r2SCAN run on BaIrO3 (Pm-3m) (remark: doubtful; other calculations of this phase find no net moment) finished: total spin moment = 1.23 μB/formula unit
r2SCAN+rVV10 run on RuIn31P32 (Cmm2) finished: total spin moment = 0.00 μB/formula unit